## intermetallic TaRhNiZn (I-4m2), at the lattice parameters of TaRhPtZn
OFR2 results
remark: doubtful: the average over energy may be far from the value at the Fermi level itself, and can even change the other way
mean density of states in a window of roughly ±0.2 eV centred on E_F: 0.694 states/eV per atom
average v_F: 1.484 10⁵ m/s

## NaY8Mn7O24 (sodium yttrium manganese oxide) (P-1)
r2SCAN+U results
net magnetic moment μ: 0.7 Bohr magnetons per atom

## M'-type lutetium tantalate, Lu 4d photoelectron line, reference: lutetium, in space group 194
r2SCAN results
core-level binding energy shift: -1.52 eV
core-level shift excluding final-state screening: -3.59 eV
screening correction to the initial-state core-level shift: 2.07 eV

## Ag2InGaTe2Se2 (C2), O_i center
r2SCAN+rVV10, against HSE06's band edges results
defect acceptor level above the valence band edge: 1.13 eV
energy separation between the deepest defect level and the nearest band edge: 0.02 eV

## SrPtAuIn2 (P4/nmm)
r2SCAN results
ħω_p (intraband, unscreened): 4.79 eV
smallest eigenvalue of the unscreened plasma frequency tensor: 3.91 eV
energy of the lowest plasmon mode: 10.61 eV
−ε_1/ε_2 at 633 nm: 0.75
solar absorptivity of the opaque material: 30 %
daylight transmittance of a 10 nm film: 31 %

## intermetallic BaScMg2 (P4/mmm)
r2SCAN results
real part ε_1 of the complex permittivity for 633 nm light: -4.6
ε″(633 nm): 13

## YCoPdSi2 (yttrium cobalt palladium silicide) (I-4m2)
r2SCAN results
K_0: 137 GPa

## CsK2Cu2F7 (cesium potassium copper fluoride) (I4/mmm)
r2SCAN+U results
Cs-site V_zz: 0.061 ×10²¹ V/m²
cesium electric field gradient (EFG) asymmetry parameter: 0.00
Cs quadrupolar coupling constant C_Q (absolute value): 0.0050 MHz
highest-frequency Cs NQR line: 0.0011 MHz
K-site V_zz: -0.93 ×10²¹ V/m²
potassium electric field gradient (EFG) asymmetry parameter: 0.00

## ScRuB4 (scandium ruthenium boride) (Cmmm)
r2SCAN results
elastic stiffness C11: 563 GPa
elastic stiffness C12: 88.7 GPa
elastic stiffness C13: 115 GPa
elastic stiffness C22: 531 GPa
elastic stiffness C23: 124 GPa
elastic stiffness C33: 451 GPa

## Cu2Ta4O11 (copper tantalum oxide) (C2/c), temperature: 300
Boltzmann equation in PET-MAD, on a structure that the potential relaxed and DFT didn't results
relative weight of the Wigner coherence term in κ_lat at 300 K (BTE with an ML interatomic potential): 42.95 %
4-phonon scattering normalised by total scattering for heat-transporting modes at 300 K (phonon Boltzmann equation, MLFF): 9.6 %
cutoff MFP giving half of the total lattice thermal conductivity at 300 K by the BTE with a machine-learned force field: 2.2 nm
300 K lattice thermal conductivity (LTC) along a from the Peierls–Boltzmann equation using a machine-learned potential: 1.41 W m⁻¹ K⁻¹
κ_lat along the b axis at 300 K from the phonon Boltzmann equation with a machine-learned potential: 1.49 W m⁻¹ K⁻¹
c-axis κ_lat at 300 K from Boltzmann transport with a machine-learned force field: 1.95 W m⁻¹ K⁻¹

## Ca2ScAg4Ge3 (P-4m2)
HSE06 results
frequency of the lowest Γ-point optical mode (negative values denote imaginary frequencies): 51.90 cm^-1

## LaOF(001) (P4/nmm)/LaAsTe(001) (Pnma) interface
r2SCAN+rVV10 with HSE06 band edges results
valence band offset of LaOF with respect to LaAsTe: -3.60 eV
conduction band offset of LaOF with respect to LaAsTe: 2.34 eV

## YbCuGe (P63/mmc)
r2SCAN results
Ge quadrupolar coupling constant C_Q (absolute value): 11.0 MHz
highest-frequency Ge NQR line: 1.84 MHz

## intermetallic Zr5MoZn4 (P4/mmm)
r2SCAN results
imaginary part of the interband dielectric function at 0.5 eV: 63
imaginary part of the interband dielectric function at 0.75 eV: 42
imaginary part of the interband dielectric function at 1 eV: 35
imaginary part of the interband dielectric function at 1.25 eV: 28
imaginary part of the interband dielectric function at 1.5 eV: 24
imaginary part of the interband dielectric function at 2 eV: 21

## Ti(10-10) (P6_3/mmc)/RuB2(001) (Pmmn)
r2SCAN+rVV10 results
ideal work of separation (W_sep): 6.57 J/m^2
shortest distance across the interface: 2.32 Å
contact potential difference Φ(Ti) − Φ(RuB2): 0.272 eV

## ordered GaSe0.75S0.25 (P6_3mc)
r2SCAN+rVV10 and r2SCAN results
remark: signs depend on the cell's orientation
piezoelectric modulus d15: -0.3 pC/N
piezoelectric modulus d31: -0.1 pC/N
piezoelectric modulus d33: 0.3 pC/N